compound  space group  system  functional  remark  ΔE_f [eV/atom]  expt.
CuLi7  Pmmm, No. 47  -  LDA  doubtful: it includes the strain energy of another functional's geometry  0.03  -
SrPdPb3  I4mm  -  HSE06  -  -0.48  -
Cl7P  P-421m, No. 113  -  r2SCAN+rVV10  -  -0.67  -
Cr10MnCu  C2/m  -  SevenNet-l3i5 (machine-learned potential)  -  0.07  -
AuZr8  I4/mmm, No. 139  -  rev-vdW-DF2  doubtful: it includes the strain energy of another functional's geometry  -0.10  -
CoFeIr6  P4/mmm, No. 123  -  r2SCAN  -  -0.03  -
Nb2VW9  Immm, No. 71  -  BLYP  doubtful: it includes the strain energy of another functional's geometry  -0.03  -
ErFeB4  Pbam  -  r2SCAN  -  -0.63  -
inverse spinel Al2NiO4  Imma, No. 74  -  r2SCAN+U  -  -2.73  Al2NiO4 (Fd-3m): formation enthalpy -1915.9 kJ/mol (298 K)
BClO7Tm4  P21/c, No. 14  -  r2SCAN  -  -3.67  -
AlB2-type B2Zr  P6/mmm, No. 191  -  HSE06  -  -1.11  formation enthalpy -322.6 kJ/mol (single crystal, 298.15 K, recommended value)
BMgN3Sr2  P4/mmm, No. 123  -  r2SCAN  -  -0.95  -
OSe3Zr2  P21/m, No. 11  -  r2SCAN+rVV10  -  -2.10  -
Pb7S5SeTe  R3m, No. 160  -  HSE06  -  -0.55  -
S2Te2Y3  C2/m, No. 12  -  HSE06  doubtful: it includes the strain energy of another functional's geometry  -1.99  -
CaV0.25Mo0.75O3  Pnma  random alloy  r2SCAN+U  -  -2.70  -
BaPdBi  P63/mmc  -  r2SCAN+rVV10  -  -0.84  -
N5OV6  P-62m, No. 189  -  r2SCAN  -  -1.48  -
ScTiN2  P4/mmm  -  r2SCAN  -  -2.03  -
CuBSe0.5S1.5  I-42d, No. 122  substitutionally disordered alloy  r2SCAN  -  -0.37  -
Ag2TiZn  I4/mmm, No. 139  -  PET-OMAD-S (machine-learned potential)  -  -0.03  -
BaCdCl2H2O2  P3m1, No. 156  -  mBEEF  -  -1.74  -
Cu2GeLa2Sn  P-6m2, No. 187  -  r2SCAN  -  -0.69  -
Ni15Sn4Ti  P4/mmm, No. 123  -  r2SCAN  -  -0.20  -